Simulation summary

We ran HSE06+BSE on Ba3Ga2WO9 (P-3m1, No. 164) and found that its electron–hole binding energy of the lowest direct excitonic state is 0.696 eV and its index of refraction n at a wavelength of 589 nm accounting for electron-hole attraction is 2.204. We ran HSE06+BSE on InBrCl2 (P1, No. 1) and found that its electron–hole binding energy of the lowest direct excitonic state is 1.260 eV, its energy of the lowest optically active exciton is 3.526 eV and its index of refraction n at a wavelength of 589 nm accounting for electron-hole attraction is 2.018.